Simulation summary

crystal; space group; system; measured; method; result
Ag1 Ir1 Pt2; R-3m, No. 166; -; -; r²SCAN; "energy above hull (E_hull) 92 meV per atom; cohesive energy 5.29 eV per atom; DOS(EF) 0.78 per eV per atom; band value of the electronic specific heat coefficient 7.32 mJ/(mol K²); ρ 18.64 g/cm³; heat of formation with spin-orbit effects included 0.051 eV per atom"
Ta6WMo; Pmmm; -; -; PBEsol+DMFT; coefficient of the T-linear term in the electronic heat capacity 21.184 mJ/(mol K²)
(11-20)-oriented N4 Nb2 Ta1 V1 surface; P3m1, No. 156; 5.8 Å film; -; PBEsol+DMFT; coefficient of the T-linear term in the electronic heat capacity 18.680 mJ/(mol K²)
Cu₉Ga₄ intermetallic; -; -; -; r²SCAN; "volume change vs. the unreacted elements -9.95 %; ΔfH -147 kJ/mol; E_hull (compound itself excluded from the hull) -103 kJ/mol; elastic modulus (E) 185 GPa; bulk modulus of elasticity 143 GPa; shear modulus 72 GPa"
U6Ni; I4/mcm; -; density 17.6 g/cm³; r²SCAN; "energy above hull (E_hull) 69 meV per atom; cohesive energy 5.36 eV per atom; DOS(EF) 1.78 per eV per atom; band value of the electronic specific heat coefficient 29.33 mJ/(mol K²); ρ 18.4 g/cm³; heat of formation with spin-orbit effects included -0.044 eV per atom"
Al3 Ba3 N5; P-1, No. 2; -; -; r2SCAN, harmonic, at constant volume; r²SCAN-calculated harmonic lattice heat capacity Cv at 298 K 210 J/(mol K)
Mn1 Mo7; P4/mmm, No. 123; +1.6% biaxial strain in the (100) plane; -; PBEsol+DMFT; coefficient of the T-linear term in the electronic heat capacity 31.752 mJ/(mol K²)
C4 Cr2 Si1 Ti1; P3m1, No. 156; -; -; PBEsol+DMFT; coefficient of the T-linear term in the electronic heat capacity 7.880 mJ/(mol K²)
N6 Ta3 Y1; P2₁/m, No. 11; -; -; r2SCAN+rVV10, harmonic; "ω_upper/ω_lower of the lowest phonon gap (r2SCAN, 1 if none) 1; vibrational zero-point energy at the r²SCAN level 71.7 meV per atom; vibrational contribution to the entropy at 298 K using the r²SCAN functional 194 J/(mol K)"
NiHg; Pm-3m; -; NiHg (AuCu (L1_0) type, P4/mmm): density 15.4 g/cm³ (X-ray density, X-ray diffraction); r²SCAN; "energy above hull (E_hull) 234 meV per atom; cohesive energy 2.33 eV per atom; DOS(EF) 0.58 per eV per atom; band value of the electronic specific heat coefficient 2.74 mJ/(mol K²); ρ 14.3 g/cm³; heat of formation with spin-orbit effects included 0.174 eV per atom"
GdNiP; P63/mmc; -; -; r²SCAN; "energy above hull (E_hull) 0.0 meV per atom; cohesive energy 5.31 eV per atom; DOS(EF) 0.37 per eV per atom; band value of the electronic specific heat coefficient 2.58 mJ/(mol K²); ρ 7.92 g/cm³"
Hf1 Si2 Ti1; C2, No. 5; -; -; PBEsol+DMFT; coefficient of the T-linear term in the electronic heat capacity 3.392 mJ/(mol K²)